DFT results

Crystal & Symmetry & Method & Unit cell volume [Å³] & Number of atoms in the cell \\
\hline
ScHf3N2S2 & P3m1 & DFT-PBEsol & 111.6 & 8 \\
hexagonal Sc$_3$In & - & DFT (r2SCAN) & 185.1 & 8 \\